First-principles data

DD-r²SCANH+SOC predicts that BiSF in P3m1 has a theoretical bandgap energy of 1.79 eV.
AM05 gives orthorhombic TaRuO₄ in Cmmm a theoretical bandgap energy of 0.00 eV.
HSE06 predicts that orthorhombic barium telluride (BaTe) in Immm has a theoretical bandgap energy of 1.71 eV.
r²SCAN gives orthorhombic MgIr₅PtZnGa₄ in Imm2 a theoretical bandgap energy of 0.00 eV.
HSE06 predicts that tetragonal CsKSnI₄ in I4mm has a theoretical bandgap energy of 1.22 eV.
In experiments on CeRu4Sb12 (Im-3), the optical gap is 0.05 eV (filled skutterudite, optical). HSE06+D3 predicts that skutterudite CeRu₄Sb₁₂ has a theoretical bandgap energy of 0.00 eV.
HSE06 predicts that monoclinic C₄H₁₈Ca₂Cl₄O₈ in P2₁/c has a theoretical bandgap energy of 6.79 eV.
HSE12s predicts that the tetragonal ordered Rb₀.₅Li₀.₅Cl (100) surface in P4/nmm (t_film = 11.8 Å) (remark: doubtful: the k-points may have missed a band edge, or a crossing of bands) has a theoretical bandgap energy of 6.24 eV.
r²SCAN gives NpHS in P-6m2 a theoretical bandgap energy of 0.12 eV.
HSE06 predicts that tetragonal MgRuSbO₆ in P4₂nm has a theoretical bandgap energy of 1.90 eV.
Experiment gives LiNbO3 (R3c) an optical gap of 3.8 eV (single crystal, approximate, absorption edge at 330 nm). HSE06 gives paraelectric LN in R3̄c a theoretical bandgap energy of 3.97 eV.
Measurements on AlPO4 (phase not stated) find an optical gap of 8.1 eV. HSE06 predicts that aluminum orthophosphate-31 has a theoretical bandgap energy of 7.48 eV.